Computed values

diffusion Monte Carlo on cohesion (with LDA's fixed nodes, against r2SCAN) gives Ca₃N₂ (R3̄c, #167) a diffusion Monte Carlo correction to the cohesive energy of -0.21 eV/atom.

r2SCAN meta-GGA gives NiMo₂TiP₄ (P3̄m1, #164) a Re εr at 633 nm wavelength of 9.9 and an ε″(633 nm) of 17.